First-principles data

When a vacant magnesium site in MgGe2O5 (P-1, no. 2) is calculated with r²SCAN with HSE06 band edges, the zero-phonon line energy E_ZPL for capture of an electron by the defect with charge -1 is 2.59 eV, the reorganisation energy λ for electron capture by a centre of charge -1 is 1.20 eV, the mean phonon energy of the q → q − 1 electron-capture transition with q = -1 is 62 meV, the Huang–Rhys factor S (lower bound, electron capture, q = -1) is 19.4, the classical barrier for nonradiative electron capture in the -1 charge state is 0.40 eV and the photoluminescence peak energy for radiative recombination of a conduction-band electron with the defect in charge state -1 is 1.39 eV. We ran DFT-r2SCAN on ZnAl2B6 (P6/mmm) (on the lattice of MgAl2B6) and found that its mean distance to the closest neighbouring atom is 1.947 Å and its ⟨d⟩ from the Zn site to its 12 NNs is 2.408 Å. When Mn2VSe6 (C2/m, no. 12) is calculated with r²SCAN + SOC, the V orbital moment for magnetization along the b axis is -0.028 Bohr magnetons. When Sc6AlAs2 (P-62m, no. 189) is calculated with DFT-r2SCAN, the d ln M/d ln V is 0.20 and the bulk modulus under hydrostatic loading is 79.3 GPa.